Computed values

compound & symmetry & functional & result \\
\hline
cubic UO (uranium(II) oxide) & Fm$\bar{3}$m & r²SCAN0 & cell volume (Z = 4) 117.5 Å³; volume per atom 14.69 Å³ \\
Ga2Te5(NH2)2 & P1 & HSE06+D3 & conventional cell volume (Z = 1) 261.7 Å³ \\